Simulation summary

ordered InAs₀.₇₅P₀.₂₅ (Pmm2), interstitial C atom (Cᵢ) by r2SCAN+rVV10 (remark: may include the filling of a band) => binding energy of one added C atom -4.23 eV